First-principles data

With r²SCAN+U, we obtain for triclinic MnGeO$_5$B in P$\bar{1}$, No. 2 a volume of the conventional unit cell of 734.4 Å³, a number of formula units Z of 10 and a volume per atom of 9.180 Å³. Calculations on V13S24 in C2/m with r²SCAN yield a unit cell volume of 1704 Å³, a number of atoms in the cell of 74 and a volume per atom of 23.03 Å³. With rev-vdW-DF2, we obtain for trigonal GaIn$_2$Sc$_3$N$_6$ in P3m1, No. 156 a cell volume (Z = 1) of 172.6 Å³ and a volume per atom of 14.38 Å³. Calculations on orthorhombic Cu$_3$Co in Pmmm, No. 47 with MACE-MPA-0 (machine-learned potential) yield a unit cell volume of 46.78 Å³, a number of formula units Z of 1 and a volume per atom of 11.70 Å³. Calculations on rhombohedral BaTl$_2$O$_2$ in R$\bar{3}$m, No. 166 with r²SCAN+rVV10 yield a unit cell volume (hexagonal axes) of 333.6 Å³ and a number of atoms in the cell of 15. Calculations on monoclinic NbScLaNaO$_6$ in C2/m, No. 12 with PBEsol yield a unit cell volume (Z = 4) of 503.8 Å³. With PET-OMat-S (machine-learned potential), we obtain for monoclinic Ga$_3$InAs$_3$P in Pm, No. 6 a unit-cell volume of 195.6 Å³, a number of formula units Z of 1 and a volume per atom of 24.45 Å³. Calculations on trigonal NiZn$_2$O$_3$ in P$\bar{3}$m1, No. 164 with rigid-ion Morse (force field) yield a unit cell volume (6 atoms) of 54.60 Å³. Calculations on cubic Cu$_2$O in Fd$\bar{3}$m, No. 227 with PBEsol yield a cell volume (24 atoms) of 581.7 Å³. Calculations on monoclinic Ag$_3$TeSe$_2$ in C2/m, No. 12 with r²SCAN+rVV10 yield a unit cell volume of 585.4 Å³, a number of formula units Z of 4 and a volume per atom of 24.39 Å³. Calculations on monoclinic Cu$_2$GeSe$_3$ in Cc, No. 9 with SevenNet-l3i5 (machine-learned potential) yield a unit cell volume of 534.2 Å³ and a number of formula units Z of 4. With SevenNet-0 (machine-learned potential), we obtain for K2NaUBr6 in Fm-3m a conventional cell volume (Z = 4) of 1542 Å³ and a volume per atom of 38.56 Å³. Calculations on tetragonal AlIr$_3$Ti$_2$ in P4/mmm, No. 123 with r²SCAN yield a cell volume of 86.39 Å³ and a number of formula units Z of 1. With PET-OMAD-S+D3(BJ) (machine-learned potential), we obtain for In3GaSe4 in P3m1 a volume of the unit cell of 210.3 Å³, a number of atoms in the cell of 8 and a volume per atom of 26.29 Å³. Calculations on orthorhombic Ni$_2$V in Cmcm, No. 63 with PBEsol yield a conventional cell volume (Z = 4) of 133.0 Å³. Calculations on hexagonal Sc$_5$Ge$_3$ in P6$_3$/mcm, No. 193 with PBEsol yield a unit cell volume (Z = 2) of 313.1 Å³.